Calculated properties

TcAgF6 in No. 148 was studied in MACE-MPA-0 (machine-learned potential), where its volume of the unit cell (hexagonal axes) equals 413.6 Å³, its number of atoms in the cell equals 24 and its volume per atom equals 17.23 Å³. Within DFT-r2SCAN, Nb4BeC2 in No. 63 is found to have a unit cell volume of 367.4 Å³ and a number of formula units Z of 4. Within PBE+D3(BJ), Sn2S2SeTe in No. 156 is found to have a unit cell volume of 147.4 Å³, a number of atoms in the cell of 6 and a volume per atom of 24.56 Å³. CoAsS in Pca21 was studied in DFT-HSE06, where its volume of the unit cell (Z = 4) equals 170.5 Å³. Ba6HgSn2 in No. 189 was studied in DFT-PBE, where its cell volume (Z = 1) equals 400.2 Å³ and its volume per atom equals 44.47 Å³. Zr3MoCu2 in No. 123 was studied in PET-OMat-S (machine-learned potential), where its volume of the conventional unit cell (6 atoms) equals 107.6 Å³. Within DFT-r2SCAN, LaFeC2 in Amm2 is found to have a unit-cell volume (8 atoms) of 114.1 Å³. Within DFT-HSE06, CaHfN2 in P4/nmm is found to have a unit cell volume (8 atoms) of 124.9 Å³.